DFT results

DFT (r2SCAN) predicts that the palladium copper germanide Pd₄Cu₃Ge in I4/mmm, #139 has an energy above hull (E_hull) of 17 meV atom⁻¹, an atomisation energy per atom of 4.26 eV atom⁻¹, a DOS at the Fermi level of 0.29 per eV per atom, a bare Sommerfeld coefficient of 5.52 mJ/(mol K²) and a mass density of 10.6 g cm⁻³. PBEsol+DMFT gives La₄IrRh₃Au₂ intermetallic in Cm, #8 a Sommerfeld coefficient γ of 15.04 mJ/(mol K²). PBEsol+DMFT gives Ta₂NbCo₆Ga₃ intermetallic in Immm, #71 a Sommerfeld coefficient γ of 71.54 mJ/(mol K²). DFT (r2SCAN) gives MnPdCuAu intermetallic in I4̄m2, #119 an energy above hull (E_hull) of 0.0 meV atom⁻¹, an atomisation energy per atom of 3.98 eV atom⁻¹, a DOS at the Fermi level of 0.24 per eV per atom, a bare Sommerfeld coefficient of 2.28 mJ/(mol K²), a mass density of 11.99 g cm⁻³ and a formation energy with SOC of -0.330 eV atom⁻¹. DFT (r2SCAN) gives YCo2Ga in Pmma an energy above hull (E_hull) of 38 meV atom⁻¹, an atomisation energy per atom of 4.45 eV atom⁻¹, a DOS at the Fermi level of 0.62 per eV per atom, a bare Sommerfeld coefficient of 5.80 mJ/(mol K²) and a mass density of 6.96 g cm⁻³. DFT (r2SCAN) gives WNi₃Rh intermetallic in P2₁/m, #11 an energy above hull (E_hull) of 50 meV atom⁻¹, an atomisation energy per atom of 5.55 eV atom⁻¹, a DOS at the Fermi level of 0.80 per eV per atom, a bare Sommerfeld coefficient of 9.45 mJ/(mol K²), a mass density of 12.72 g cm⁻³ and a formation energy with SOC of -0.067 eV atom⁻¹. r2SCAN+rVV10 predicts that the lanthanum bismuth telluride La₃Bi₂Te in P3̄m1, #164 has an energy above hull (E_hull) of 7 meV atom⁻¹, an atomisation energy per atom of 4.88 eV atom⁻¹, a DOS at the Fermi level of 0.36 per eV per atom, a bare Sommerfeld coefficient of 5.04 mJ/(mol K²), a mass density of 7.50 g cm⁻³ and a formation energy with SOC of -1.491 eV atom⁻¹. PBEsol+DMFT predicts that B2 AlRh (uniaxial strain ∥ [110]: +2%) has a Sommerfeld coefficient γ of 1.270 mJ/(mol K²). DFT (r2SCAN) predicts that CaPdGa₁₁ intermetallic in C2/m, #12 has an energy above hull (E_hull) of 135 meV atom⁻¹, an atomisation energy per atom of 3.02 eV atom⁻¹, a DOS at the Fermi level of 0.31 per eV per atom, a bare Sommerfeld coefficient of 9.4 mJ/(mol K²) and a mass density of 6.36 g cm⁻³. DFT (r2SCAN) gives Ni₅RhIn₃Sn₃ intermetallic in Pmm2, #25 an energy above hull (E_hull) of 34 meV atom⁻¹, an atomisation energy per atom of 4.06 eV atom⁻¹, a DOS at the Fermi level of 0.52 per eV per atom, a bare Sommerfeld coefficient of 14.8 mJ/(mol K²), a mass density of 8.70 g cm⁻³ and a formation energy with SOC of -0.255 eV atom⁻¹. Experimentally, Ag3PO4 (P-43n) has a heat capacity of 37.5 cal/(mol K) (293 to 325 K, mean over temperature range). DFT (r2SCAN) gives Ag3PO4 in Pmn21 an isochoric heat capacity CV at T = 50 K of 60.8 J/(mol K), an isochoric heat capacity CV at T = 100 K of 96.0 J/(mol K), an isochoric heat capacity CV at T = 200 K of 132.8 J/(mol K), an isochoric heat capacity CV at T = 298 K of 153.6 J/(mol K), an isochoric heat capacity CV at T = 600 K of 182.4 J/(mol K) and an isochoric heat capacity CV at T = 1000 K of 192.8 J/(mol K). DFT (r2SCAN) gives TaTiCAs in P3̄m1, #164 an energy above hull (E_hull) of 25 meV atom⁻¹, an atomisation energy per atom of 6.66 eV atom⁻¹, a DOS at the Fermi level of 0.18 per eV per atom, a bare Sommerfeld coefficient of 1.72 mJ/(mol K²), a mass density of 9.54 g cm⁻³ and a formation energy with SOC of -0.876 eV atom⁻¹. r2SCAN+rVV10 predicts that Sn₆AsSe₃S₂ in C2/m, #12 has an energy above hull (E_hull) of 69 meV atom⁻¹, an atomisation energy per atom of 3.54 eV atom⁻¹, a DOS at the Fermi level of 0.28 per eV per atom, a bare Sommerfeld coefficient of 7.9 mJ/(mol K²), a mass density of 5.97 g cm⁻³ and a formation energy with SOC of -0.350 eV atom⁻¹. DFT (r2SCAN) gives Fe₂CoPd₅ intermetallic in Pbam, #55 an energy above hull (E_hull) of 36 meV atom⁻¹, an atomisation energy per atom of 4.44 eV atom⁻¹, a DOS at the Fermi level of 0.46 per eV per atom, a bare Sommerfeld coefficient of 8.72 mJ/(mol K²) and a mass density of 10.5 g cm⁻³. PBEsol+DMFT predicts that MoPt₄ intermetallic in I4/m, #87 has a Sommerfeld coefficient γ of 10.200 mJ/(mol K²). DFT (r2SCAN) predicts that Hf₂MnFe intermetallic in P4/mmm, #123 has an energy above hull (E_hull) of 126 meV atom⁻¹, an atomisation energy per atom of 5.20 eV atom⁻¹, a DOS at the Fermi level of 1.11 per eV per atom, a bare Sommerfeld coefficient of 10.48 mJ/(mol K²), a mass density of 11.49 g cm⁻³ and a formation energy with SOC of -0.055 eV atom⁻¹. r2SCAN, harmonic, at constant volume predicts that LiSc2O3 in Cmcm has a harmonic heat capacity at 298 K by r2SCAN of 117.0 J/(mol K). PBEsol+DMFT predicts that CuTl₂Cl₂Br₂ in I4/mmm, #139 (biaxial ε∥ = -1%, (110) plane) has a Sommerfeld coefficient γ of 15.610 mJ/(mol K²). DFT (r2SCAN) predicts that Sm₃Tl₅ intermetallic in Cmcm, #63 (remark: 4f levels left out) has a DOS at the Fermi level of 0.50 per eV per atom, a bare Sommerfeld coefficient of 9.36 mJ/(mol K²), a mass density of 11.08 g cm⁻³ and a D(EF) with spin-orbit interaction of 0.48 per eV per atom. As measured, LiGe (I41/a) has a density of 3.75 g/cm³. DFT (r2SCAN) gives the lithium germanide LiGe in I4₁/amd, #141 an energy above hull (E_hull) of 34 meV atom⁻¹, an atomisation energy per atom of 3.00 eV atom⁻¹, a DOS at the Fermi level of 0.20 per eV per atom, a bare Sommerfeld coefficient of 0.96 mJ/(mol K²) and a mass density of 4.21 g cm⁻³. DFT (r2SCAN) predicts that Zr₂Pd₃Ag intermetallic in P4mm, #99 has an energy above hull (E_hull) of 0.0 meV atom⁻¹, an atomisation energy per atom of 5.07 eV atom⁻¹, a DOS at the Fermi level of 0.31 per eV per atom, a bare Sommerfeld coefficient of 4.32 mJ/(mol K²) and a mass density of 9.60 g cm⁻³. DFT-PBEsol gives Sc3CPb in Pm-3m a lowest ω_opt(Γ) (< 0 if imaginary) of 126.3 cm^-1, a linear CTE α_avg (300 K) of 8.639 10⁻⁶/K, a Grüneisen parameter at 300 K of 1.364, a heat capacity at constant pressure (300 K) of 111.35 J/(mol K) and a third-law entropy at 298.15 K of 137.35 J/(mol K). DFT (r2SCAN) gives the lanthanum rhodium silicide La₂RhSi₂ in C2/m, #12 an energy above hull (E_hull) of 57 meV atom⁻¹, an atomisation energy per atom of 5.43 eV atom⁻¹, a DOS at the Fermi level of 0.48 per eV per atom, a bare Sommerfeld coefficient of 5.70 mJ/(mol K²) and a mass density of 6.32 g cm⁻³. DFT (r2SCAN) gives the barium zinc vanadium oxide BaZnV₂O₇ in P2₁/c, #14 an isochoric heat capacity CV at T = 50 K of 50 J/(mol K), an isochoric heat capacity CV at T = 100 K of 106 J/(mol K), an isochoric heat capacity CV at T = 200 K of 170 J/(mol K), an isochoric heat capacity CV at T = 298 K of 206 J/(mol K), an isochoric heat capacity CV at T = 600 K of 250 J/(mol K) and an isochoric heat capacity CV at T = 1000 K of 265 J/(mol K).